rhombohedral Pt$_2$Bi$_3$Sb [R$\bar{3}$, no. 148]; HSE06, intrinsic part, bands filled at 300 K; spin Hall conductivity (HSE06) 379 ħ/e S/cm; unconventional spin Hall conductivity (HSE06, spin polarisation along the spin flow) 169 ħ/e S/cm